{"formula": "K3Na12I5F10", "sg": "P4/mmm", "xc": "r²SCAN", "magnetic moment [μB per formula unit]": 0.00}
{"formula": "inverse trirutile Cr2WO6", "sg": "P42/mnm, tetragonal", "xc": "BEEF-vdW", "remark": "not the ground state", "magnetic moment [μB per formula unit]": 6.00}